DFT results

Calculations on Ba$_3$MnSn$_2$O$_9$ [P$\bar{3}$m1] with r2SCAN+U (remark: without LO-TO splitting) yield a top optical phonon of 751 cm⁻¹.

With HSE06+SOC, we obtain for p-type carriers in rocksalt CdS [Fm$\bar{3}$m] a Seebeck coefficient at 600 K (doping 1e+18 per cm³) of 800 μV/K, a Seebeck coefficient at 600 K (doping 1e+19 per cm³) of 602 μV/K, a Seebeck coefficient at 600 K (doping 1e+20 per cm³) of 404 μV/K and a Seebeck coefficient at 600 K (doping 1e+21 per cm³) of 205 μV/K.